DFT results

Heusler ScNi2Sn; DFT (r2SCAN); highest phonon frequency: 258 cm-1; mean phonon frequency: 155 cm-1; Debye temperature of the mean phonon frequency: 297 K; widest phonon gap: 53 cm-1; zero point energy: 28.8 meV/atom; isochoric specific heat at 298 K: 0.337 J/(g K)
Ba6PdAu2 [P21/c, no. 14]; DFT (r2SCAN); mean Bader charge (Ba): 0.86 e; mean Bader charge (Pd): -1.71 e; mean Bader charge (Au): -1.73 e